Computed values

Q: What does r2SCAN give for LaMnRuSi$_{2}$ in I-4m2, No. 119?
A: The bulk modulus is 120 GPa.